Simulation summary

formula & symmetry & method & remark & result \\
\hline
C$_{5}$H$_{8}$S$_{2}$ & P2$_{1}$/c & r²SCAN+rVV10 & - & elastic constant C$_{46}$ 2.6 GPa \\
TaV3Se8 & R-3m & r²SCAN+rVV10 & - & elastic constant C$_{11}$ 93.9 GPa; elastic constant C$_{12}$ 37.3 GPa; elastic constant C$_{13}$ 11.7 GPa; elastic constant C$_{33}$ 44.5 GPa; elastic constant C$_{44}$ 8.4 GPa; elastic constant C$_{14}$ 0.8 GPa \\
Sr2NbVO6 & I4/m & r²SCAN+U & - & elastic constant C$_{16}$ -2.0 GPa \\
YScCr2B8 & Pmc21 & r2SCAN & - & elastic constant C$_{11}$ 412 GPa; elastic constant C$_{12}$ 66.4 GPa; elastic constant C$_{13}$ 72.1 GPa; elastic constant C$_{22}$ 525 GPa; elastic constant C$_{23}$ 82.8 GPa; elastic constant C$_{33}$ 521 GPa \\
BaAgAuTe2 & Cmme & r²SCAN+rVV10 & elastically unstable & elastic constant C$_{44}$ 8.3 GPa; elastic constant C$_{55}$ 19.9 GPa; elastic constant C$_{66}$ -6.2 GPa \\
C$_{14}$H$_{12}$BrNO & P$\bar{1}$ & r²SCAN+rVV10 & - & elastic constant C$_{11}$ 19.5 GPa; elastic constant C$_{12}$ 9.5 GPa; elastic constant C$_{13}$ 7.7 GPa; elastic constant C$_{22}$ 16.8 GPa; elastic constant C$_{23}$ 4.8 GPa; elastic constant C$_{33}$ 43.6 GPa \\
cubic VIrZn₂ & F4̄3m, No. 216 & r2SCAN & - & elastic constant C$_{11}$ 206 GPa; elastic constant C$_{12}$ 197 GPa; elastic constant C$_{44}$ 101 GPa \\
La3PdGe3 & Imm2 & r2SCAN & - & elastic constant C$_{11}$ 107 GPa; elastic constant C$_{12}$ 48.3 GPa; elastic constant C$_{13}$ 56.0 GPa; elastic constant C$_{22}$ 113 GPa; elastic constant C$_{23}$ 40.6 GPa; elastic constant C$_{33}$ 126 GPa \\
Ba$_{7}$SrPd$_{3}$ & Cm & r²SCAN+rVV10 & - & elastic constant C$_{44}$ 8.7 GPa; elastic constant C$_{55}$ 3.2 GPa; elastic constant C$_{66}$ 3.6 GPa; elastic constant C$_{15}$ 0.0 GPa; elastic constant C$_{25}$ -2.7 GPa; elastic constant C$_{35}$ 2.7 GPa \\
Ca$_{3}$MnO$_{4}$ & C2/m & r²SCAN+U & - & elastic constant C$_{46}$ 5.8 GPa \\
TaNb$_{2}$C$_{3}$ & C2/m & r2SCAN & - & elastic constant C$_{11}$ 600 GPa; elastic constant C$_{12}$ 165 GPa; elastic constant C$_{13}$ 198 GPa; elastic constant C$_{22}$ 604 GPa; elastic constant C$_{23}$ 195 GPa; elastic constant C$_{33}$ 568 GPa \\
PdTiSe4 & P2/m & r²SCAN+rVV10 & - & elastic constant C$_{44}$ 11.9 GPa; elastic constant C$_{55}$ 12.9 GPa; elastic constant C$_{66}$ 30.7 GPa; elastic constant C$_{15}$ -8.5 GPa; elastic constant C$_{25}$ 5.2 GPa; elastic constant C$_{35}$ -0.3 GPa \\
Cu$_{3}$Ag$_{2}$Au$_{2}$ & C2/m & r2SCAN & - & elastic constant C$_{11}$ 192 GPa; elastic constant C$_{12}$ 124 GPa; elastic constant C$_{13}$ 105 GPa; elastic constant C$_{22}$ 164 GPa; elastic constant C$_{23}$ 131 GPa; elastic constant C$_{33}$ 150 GPa \\
Ce(SO$_{4}$)(OH) & P2$_{1}$/c & r²SCAN+U & - & elastic constant C$_{44}$ 31.0 GPa; elastic constant C$_{55}$ 56.3 GPa; elastic constant C$_{66}$ 30.3 GPa; elastic constant C$_{15}$ -1.9 GPa; elastic constant C$_{25}$ 5.1 GPa; elastic constant C$_{35}$ -4.0 GPa \\
Ba$_{2}$Ho(BO$_{3}$)$_{2}$Cl & P2$_{1}$/m & r2SCAN & - & elastic constant C$_{46}$ -18.6 GPa \\
CaYCu$_{2}$Ga$_{4}$ & Amm2 & r2SCAN & - & elastic constant C$_{11}$ 150 GPa; elastic constant C$_{12}$ 72.9 GPa; elastic constant C$_{13}$ 25.4 GPa; elastic constant C$_{22}$ 144 GPa; elastic constant C$_{23}$ 57.9 GPa; elastic constant C$_{33}$ 136 GPa \\